Simulation summary

[HSE06] BaZn₂O₃ in No. 71, iron dopant on a zinc site (Fe_Zn): (2+/+) thermodynamic transition level above the valence band edge = 0.14 eV, (2+/+) thermodynamic transition level below the conduction band edge = 3.01 eV, (+/0) thermodynamic transition level above the valence band edge = 2.16 eV, (+/0) thermodynamic transition level below the conduction band edge = 0.99 eV
[DD-RSH-CAM] Mg5(BO3)3F in Pnma, N on O's site, site 8d at 0.05 0.55 0.74: (0/−) thermodynamic transition level above the valence band edge = 4.86 eV, (0/−) thermodynamic transition level below the conduction band edge = 4.99 eV
[HSE06] 4H-SiC in No. 186, silicon divacancy (V_Si–V_Si) (remark: v_Si–v_Si(-3) can rearrange into a lower defect; the host may rearrange around v_Si–v_Si(-3); v_Si–v_Si(-4) can rearrange into a lower defect; v_Si–v_Si(-4) may not be converged): (3−/4−) thermodynamic transition level above the valence band edge = 2.94 eV, (3−/4−) thermodynamic transition level below the conduction band edge = 0.20 eV
[DD-RSH-CAM] Ba₄SeS₃ in No. 65, interstitial hydrogen (Hᵢ): (+/−) thermodynamic transition level above the valence band edge = 2.57 eV, (+/−) thermodynamic transition level below the conduction band edge = 1.14 eV
[r2SCAN with HSE06 band edges] BaGa(BO₃)F₂ in No. 176, boron vacancy (V_B) (remark: further charges may be stable): (2+/+) thermodynamic transition level above the valence band edge = 1.76 eV, (2+/+) thermodynamic transition level below the conduction band edge = 5.45 eV, (+/−) thermodynamic transition level above the valence band edge = 2.96 eV, (+/−) thermodynamic transition level below the conduction band edge = 4.25 eV, (−/3−) thermodynamic transition level above the valence band edge = 4.12 eV, (−/3−) thermodynamic transition level below the conduction band edge = 3.09 eV
[r2SCAN with HSE06 band edges] BaW2TeO9 in P21, La on Ba's site (remark: further charges may be stable): (+/0) thermodynamic transition level above the valence band edge = 3.64 eV, (+/0) thermodynamic transition level below the conduction band edge = 0.97 eV
[r2SCAN with HSE06 band edges] RbLiHfS₃ in No. 63, lithium vacancy (V_Li) (remark: further charges may be stable): (+/−) thermodynamic transition level above the valence band edge = 0.64 eV, (+/−) thermodynamic transition level below the conduction band edge = 1.87 eV
[r2SCAN with HSE06 band edges] MgP₄ in No. 14, magnesium vacancy (V_Mg) (remark: further charges may be stable): (0/−) thermodynamic transition level above the valence band edge = 0.04 eV, (0/−) thermodynamic transition level below the conduction band edge = 1.16 eV, (−/2−) thermodynamic transition level above the valence band edge = 0.16 eV, (−/2−) thermodynamic transition level below the conduction band edge = 1.04 eV
[r2SCAN+rVV10 with HSE06 band edges] CsK2Sb in Fm-3m, Ba on K's site: (+/0) thermodynamic transition level above the valence band edge = 1.76 eV, (+/0) thermodynamic transition level below the conduction band edge = 0.01 eV
[r2SCAN with HSE06 band edges] Zr₂N₂Se in No. 194, antisite nitrogen on the selenium sublattice (N_Se): (0/−) thermodynamic transition level above the valence band edge = 0.01 eV, (0/−) thermodynamic transition level below the conduction band edge = 1.14 eV
[HSE06] Ba₂VN₃ in No. 64, native vanadium interstitial (remark: further charges may be stable): (5+/3+) thermodynamic transition level above the valence band edge = 0.60 eV, (5+/3+) thermodynamic transition level below the conduction band edge = 1.80 eV, (3+/2+) thermodynamic transition level above the valence band edge = 1.17 eV, (3+/2+) thermodynamic transition level below the conduction band edge = 1.24 eV
[DD-RSH-CAM] K₂Mg₂AsP in No. 99, phosphorus vacancy (V_P): (3+/2+) thermodynamic transition level above the valence band edge = 0.10 eV, (3+/2+) thermodynamic transition level below the conduction band edge = 2.59 eV, (2+/+) thermodynamic transition level above the valence band edge = 0.76 eV, (2+/+) thermodynamic transition level below the conduction band edge = 1.93 eV, (+/0) thermodynamic transition level above the valence band edge = 2.26 eV, (+/0) thermodynamic transition level below the conduction band edge = 0.43 eV
[HSE06] Mg₂SnGeN₄ in No. 31, aluminum dopant on a tin site (Al_Sn) (remark: further charges may be stable): (0/−) thermodynamic transition level above the valence band edge = 0.75 eV, (0/−) thermodynamic transition level below the conduction band edge = 1.98 eV
[r2SCAN+rVV10 with HSE06 band edges] Sr2AlGeP in P21/m, B on Ge's site: (0/−) thermodynamic transition level above the valence band edge = 0.38 eV, (0/−) thermodynamic transition level below the conduction band edge = 0.30 eV
[HSE06] BaLu₂O₄ in No. 62, interstitial hydrogen (Hᵢ): (+/−) thermodynamic transition level above the valence band edge = 3.68 eV, (+/−) thermodynamic transition level below the conduction band edge = 1.04 eV
[r2SCAN with HSE06 band edges] KZn4P3 in R-3m, Ba on K's site (remark: further charges may be stable): (+/0) thermodynamic transition level above the valence band edge = 1.19 eV, (+/0) thermodynamic transition level below the conduction band edge = 0.01 eV